Within r2SCAN+rVV10, TlSbSe2 (#6) is found to have a mass per unit volume of 6.87 g/cc, an E_hull (compound itself excluded from the hull) of 30 meV per atom and a cohesive energy Ec of 3.00 eV atom⁻¹. Within r2SCAN meta-GGA, RbCdP7 (P321) is found to have an enthalpy of formation of -0.3 eV atom⁻¹.